Pb3Zr2TiO9 [Pm] by DFT-PBEsol -> unit cell volume (Z = 1) 207.8 Å³
ScRhZnCd3 [R3m] by DFT (r2SCAN) -> unit cell volume (hexagonal axes) 325.2 Å³, number of formula units Z 3, volume per atom 18.07 Å³
Bi₁₆Ge₁₆RuTe₄₇ [P1] by r2SCAN+rVV10 -> unit cell volume (80 atoms) 2670 Å³, volume per atom 33.38 Å³
WCrCo6 [Pmm2] by PET-OMat-S (machine-learned potential) -> unit cell volume 89.13 Å³, number of formula units Z 1, volume per atom 11.14 Å³
Ge₃C [P-4m2] by DFT-PBE -> unit cell volume (Z = 1) 70.38 Å³
Heusler LuPd₂Sn by LAK -> unit cell volume 314.4 Å³, number of formula units Z 4
MnAl₆Si₂ [P-62m] by r2SCAN+rVV10 -> unit cell volume 135.4 Å³, number of formula units Z 1, volume per atom 15.05 Å³
ZrTa2GaC2 [P63mc] by MACE-MPA-0 (machine-learned potential) -> unit cell volume (12 atoms) 166.2 Å³, volume per atom 13.85 Å³
CrSi2 [P6422] by MACE-MPA-0 (machine-learned potential) -> unit cell volume 107.1 Å³, number of formula units Z 3
BeTl2TiTe4 [Fmm2] by DFT-PBEsol -> unit cell volume (96 atoms) 2721 Å³
Sc₂RuNi [P4/mmm] by DFT (LDA) -> unit cell volume 60.07 Å³, number of formula units Z 1
Ba5Sr4 [I4/mmm] by DFT (r2SCAN) -> unit cell volume 1124 Å³, number of atoms in the cell 18
Bi₂MnHfS₆ [P2₁/c] by r2SCAN+rVV10 -> unit cell volume 436.4 Å³, number of formula units Z 2, volume per atom 21.82 Å³
AgCuTh₂N₂Te₂ [P-4m2] by DFT (r2SCAN) -> unit cell volume 170.5 Å³, number of formula units Z 1
GaSnS₂ [I4/mcm] by DFT (r2SCAN) -> unit cell volume 385.1 Å³, number of atoms in the cell 16
Hf5Ru8Pt15B4 [P-6m2] by DFT (r2SCAN) -> unit cell volume (Z = 1) 458.2 Å³
Fe₃Sn [Pm-3m] by DFT (LDA) -> unit cell volume 51.36 Å³, number of formula units Z 1
LiLuHfTe₄ [P2/m] by DFT (r2SCAN) -> unit cell volume (7 atoms) 209.5 Å³
Mg₄ZnSe₅ [Cmc2₁] by DFT (r2SCAN) -> unit cell volume 1020 Å³, number of atoms in the cell 40
MnRuIrGa [R3m] by DFT (r2SCAN) -> unit cell volume (hexagonal axes) 162.4 Å³, number of atoms in the cell 12, volume per atom 13.53 Å³
ZrPt₄HgAu₃ [Fmm2] by DFT (r2SCAN) -> unit cell volume 614.6 Å³, number of atoms in the cell 36, volume per atom 17.07 Å³
sodium bromide (NaBr) [F-43m] by DFT-PBEsol -> unit cell volume (8 atoms) 277.4 Å³
TiNb4C4 [I4/m] by PET-MAD-S 1.6 (machine-learned potential) -> unit cell volume (18 atoms) 220.9 Å³
PrBi₂AuO₄ [P4/mmm] by DFT (r2SCAN) -> unit cell volume 141.8 Å³, number of atoms in the cell 8